First-principles data

Rh3 Sc2 Ti1 (Cmmm); r2SCAN; n(Sc 3d) per atom summed over filled states 1.8; centre of gravity of the occupied Sc 3d states with respect to the Fermi energy -2.94 eV; n(Ti 3d) per atom summed over filled states 2.7; centre of gravity of the occupied Ti 3d states with respect to the Fermi energy -2.85 eV; n(Rh 4d) per atom summed over filled states 8.4; centre of gravity of the occupied Rh 4d states with respect to the Fermi energy -3.26 eV
Ba1 Ru2 Sb2 (I4/mmm); r²SCAN+rVV10; n(Sb 5p) per atom summed over filled states 3.5; centre of gravity of the occupied Sb 5p states with respect to the Fermi energy -3.74 eV